DFT results

Compound	System	Functional	Remark	Result
LiAlSi(110) covered by ThTe(100)	-	r2SCAN+rVV10 with HSE06 band edges	this method failed a lab check: a barrier's change between two metals on one substrate	ΦBn -0.02 eV; ΦBp 0.48 eV
RbSmSe2(11-20) covered by SrNb4O6(001)	-	r2SCAN+rVV10 with HSE06 band edges	this method failed a lab check: a barrier's change between two metals on one substrate; 4f levels left out	ΦBn 0.151 eV; ΦBp 2.36 eV
AlN(10-10) covered by Pt2Ge3(100)	-	r2SCAN+rVV10 with HSE06 band edges	this method failed a lab check: a barrier's change between two metals on one substrate	ΦBn 3.12 eV; ΦBp 2.52 eV
GaSb(110) covered by Pd2B(010)	-	r2SCAN+rVV10 with HSE06 band edges	this method failed a lab check: a barrier's change between two metals on one substrate	ΦBn 0.622 eV; ΦBp -0.00781 eV
Cmcm NiB(111) on P-3m1 Pr2O2S(01-11)	-	r2SCAN+rVV10 with HSE06 band edges	this method failed a lab check: a barrier's change between two metals on one substrate; 4f levels left out	ΦBn 1.52 eV; ΦBp 2.36 eV
MgO2H2(0001) covered by Ti2AlC(0001)	-	r2SCAN+rVV10 with HSE06 band edges	this method failed a lab check: a barrier's change between two metals on one substrate	ΦBn 3.10 eV; ΦBp 3.44 eV
Zr5Si3/AlP(001) stack	-	r2SCAN with HSE06 band edges	this method failed a lab check: a barrier's change between two contacts on one III–V crystal; this method failed a lab check: a barrier's change between two nitrides or other such compounds on Si or Ge	ΦBn 0.54 eV; ΦBp 1.71 eV
P-6m2 TaN(10-11) on P4/nmm CaHCl(001)	-	r2SCAN+rVV10 with HSE06 band edges	this method failed a lab check: a barrier's change between two metals on one substrate	ΦBn 0.60 eV; ΦBp 4.33 eV
ReB2/Si(110) stack	-	r2SCAN with HSE06 band edges	this method failed its lab check	ΦBn 0.50 eV; ΦBp 0.61 eV
spinel-type ZnAl2O4(001)–Pt(001) interface	-	r2SCAN+rVV10 with HSE06 band edges	-	ΦBn 2.71 eV
Cu2ZnGeTe4(100) covered by Ag(100), lattice match 3	-	r2SCAN+rVV10 with HSE06 band edges	this method failed a lab check: a barrier's change between two metals on one substrate	ΦBn 0.236 eV; ΦBp 0.153 eV
RbSmS2(10-14) covered by CuSe2(010)	-	r2SCAN+rVV10 with HSE06 band edges	this method failed a lab check: a barrier's change between two metals on one substrate; 4f levels left out	ΦBn 2.23 eV; ΦBp 0.856 eV
Y2SiO5(10-1) covered by NdS(100)	-	r2SCAN+rVV10 with HSE06 band edges	this method failed a lab check: a barrier's change between two metals on one substrate; 4f levels left out	ΦBn 1.47 eV; ΦBp 5.09 eV
Fm-3m La(110) on Pm-3m LaAlO3(110)	-	r2SCAN+rVV10 with HSE06 band edges	this method failed a lab check: a barrier's change between two metals on one substrate	ΦBn 0.496 eV; ΦBp 4.37 eV
(001)-oriented MoSi2 contact on (110)-oriented silicon, with sulfur substituted for silicon at the interface	1.59×10¹⁴ cm⁻²	DFT-r2SCAN	an idealized interface; this method failed its lab check	n-type Schottky barrier height 0.40 eV; Schottky barrier height for holes 0.38 eV
Fm-3m Cu(100) on I4/mmm Ba4As2O(001)	-	r2SCAN+rVV10 with HSE06 band edges	this method failed a lab check: a barrier's change between two metals on one substrate	ΦBn 0.0515 eV; ΦBp 1.08 eV
Ag(001) on YTaO4(010) (M′-fergusonite structure)	-	r2SCAN+rVV10 with HSE06 band edges	-	ΦBn 0.97 eV